First-principles data

Formula  Symmetry  Functional  Linear dichroism in Be K-edge XAS [Mb]  E_CBM − E_peak for the first Be K-edge XANES peak (BSE) [eV]
monoclinic SrBeF4  P21/c, monoclinic  BSE on r²SCAN  5.52  1.0